{"formula": "CaNi3O14P4", "sg": "P21/c", "xc": "r2SCAN+U", "bulk over shear modulus": 1.85, "longitudinal sound speed [km/s]": 7.00, "transverse sound speed [km/s]": 3.92, "mean sound speed [km/s]": 4.37, "Debye temperature [K]": 585, "minimum lattice thermal conductivity [W/(m K)]": 1.7}
{"formula": "MgZr5", "sg": "P4/mmm", "xc": "r²SCAN", "remark": "metallic, and in good metals electrons carry most of the heat", "bulk over shear modulus": 2.07, "longitudinal sound speed [km/s]": 4.61, "transverse sound speed [km/s]": 2.50, "mean sound speed [km/s]": 2.79, "Debye temperature [K]": 291, "minimum lattice thermal conductivity [W/(m K)]": 0.66}
{"formula": "CuZnMnSnSe4", "sg": "I-4", "xc": "r2SCAN+rVV10", "bulk over shear modulus": 4.85, "longitudinal sound speed [km/s]": 3.71, "transverse sound speed [km/s]": 1.49, "mean sound speed [km/s]": 1.69, "Debye temperature [K]": 173, "minimum lattice thermal conductivity [W/(m K)]": 0.44}
{"formula": "Ba2SrMg3", "sg": "P4/mmm", "xc": "r²SCAN", "remark": "metallic, and in good metals electrons carry most of the heat", "bulk over shear modulus": 1.55, "longitudinal sound speed [km/s]": 3.33, "transverse sound speed [km/s]": 1.96, "mean sound speed [km/s]": 2.18, "Debye temperature [K]": 189, "minimum lattice thermal conductivity [W/(m K)]": 0.34}
{"formula": "Ag2Pd3Sb2", "sg": "R-3m", "xc": "r²SCAN", "remark": "metallic, and in good metals electrons carry most of the heat", "bulk over shear modulus": 6.37, "longitudinal sound speed [km/s]": 3.59, "transverse sound speed [km/s]": 1.29, "mean sound speed [km/s]": 1.47, "Debye temperature [K]": 166, "minimum lattice thermal conductivity [W/(m K)]": 0.50}
{"formula": "La2Mo2Ge2C", "sg": "C2/m", "xc": "r²SCAN", "remark": "metallic, and in good metals electrons carry most of the heat", "bulk over shear modulus": 1.90, "longitudinal sound speed [km/s]": 5.01, "transverse sound speed [km/s]": 2.79, "mean sound speed [km/s]": 3.10, "Debye temperature [K]": 340, "minimum lattice thermal conductivity [W/(m K)]": 0.80}
{"formula": "Mg2O7PV", "sg": "Cm", "xc": "r²SCAN", "bulk over shear modulus": 2.17, "longitudinal sound speed [km/s]": 7.56, "transverse sound speed [km/s]": 4.04, "mean sound speed [km/s]": 4.51, "Debye temperature [K]": 599, "minimum lattice thermal conductivity [W/(m K)]": 1.7}
{"formula": "NbTa3W4", "sg": "Pmmm", "xc": "r²SCAN", "remark": "metallic, and in good metals electrons carry most of the heat", "bulk over shear modulus": 3.44, "longitudinal sound speed [km/s]": 4.54, "transverse sound speed [km/s]": 2.08, "mean sound speed [km/s]": 2.34, "Debye temperature [K]": 272, "minimum lattice thermal conductivity [W/(m K)]": 0.74}